With r2SCAN+rVV10, we obtain for Sn₃TeSe₈ (space group R3̄m, rhombohedral) an interband contribution to ε_2 at 0.5 eV of 0.00, an interband contribution to ε_2 at 0.75 eV of 0.01, an interband contribution to ε_2 at 1 eV of 0.13, an interband contribution to ε_2 at 1.25 eV of 6.6, an interband contribution to ε_2 at 1.5 eV of 7.7 and an interband contribution to ε_2 at 2 eV of 5.4.

Calculations on MgNi2Sn (space group P63/mmc) with DFT-r2SCAN yield an interband contribution to ε_2 at 3 eV of 12 and an interband contribution to ε_2 at 5 eV of 6.4.

Calculations on intermetallic Ba₃Pd₂Bi₇ (space group Cmmm, orthorhombic) with r2SCAN+rVV10 yield an interband contribution to ε_2 at 3 eV of 9.2 and an interband contribution to ε_2 at 5 eV of 6.2.

Calculations on intermetallic VFe₄Rh (space group F4̄3m, cubic) with DFT-r2SCAN yield an interband contribution to ε_2 at 3 eV of 19 and an interband contribution to ε_2 at 5 eV of 7.1.

Calculations on Na₃Sr(BO₃)₂ (space group P3̄m1, trigonal) with DFT-r2SCAN yield an interband contribution to ε_2 at 3 eV of 0.00 and an interband contribution to ε_2 at 5 eV of 0.31.

With DFT-r2SCAN, we obtain for Ag6Se2F (space group C2/m) an interband contribution to ε_2 at 0.5 eV of 0.76, an interband contribution to ε_2 at 0.75 eV of 2.8, an interband contribution to ε_2 at 1 eV of 5.4, an interband contribution to ε_2 at 1.25 eV of 8.9, an interband contribution to ε_2 at 1.5 eV of 9.6 and an interband contribution to ε_2 at 2 eV of 10.

With DFT-r2SCAN, we obtain for thulium platinum boride (TmPt₂B) (space group P6₂22, hexagonal) an interband contribution to ε_2 at 0.5 eV of 34, an interband contribution to ε_2 at 0.75 eV of 35, an interband contribution to ε_2 at 1 eV of 42, an interband contribution to ε_2 at 1.25 eV of 31, an interband contribution to ε_2 at 1.5 eV of 28 and an interband contribution to ε_2 at 2 eV of 18.

With DFT-r2SCAN, we obtain for La3Pd13B2 (space group P6/mmm) an interband contribution to ε_2 at 0.5 eV of 64, an interband contribution to ε_2 at 0.75 eV of 53, an interband contribution to ε_2 at 1 eV of 42, an interband contribution to ε_2 at 1.25 eV of 27, an interband contribution to ε_2 at 1.5 eV of 25 and an interband contribution to ε_2 at 2 eV of 19.

Calculations on intermetallic PtAg₄Zn₅ (space group P4/mmm, tetragonal) with DFT-r2SCAN yield an interband contribution to ε_2 at 3 eV of 8.5 and an interband contribution to ε_2 at 5 eV of 4.5.

With DFT-r2SCAN, we obtain for Pd5Cu2Te (space group I4/mmm) an interband contribution to ε_2 at 3 eV of 12 and an interband contribution to ε_2 at 5 eV of 6.1.

Calculations on YTa₆C₃S₆ (space group C2/m, monoclinic) with DFT-r2SCAN yield an interband contribution to ε_2 at 0.5 eV of 25, an interband contribution to ε_2 at 0.75 eV of 14, an interband contribution to ε_2 at 1 eV of 10, an interband contribution to ε_2 at 1.25 eV of 7.1, an interband contribution to ε_2 at 1.5 eV of 6.5 and an interband contribution to ε_2 at 2 eV of 6.5.

Calculations on intermetallic LiSrPd (space group P4/nmm, tetragonal) with DFT-r2SCAN yield an interband contribution to ε_2 at 0.5 eV of 29, an interband contribution to ε_2 at 0.75 eV of 20, an interband contribution to ε_2 at 1 eV of 23, an interband contribution to ε_2 at 1.25 eV of 16, an interband contribution to ε_2 at 1.5 eV of 15 and an interband contribution to ε_2 at 2 eV of 9.9.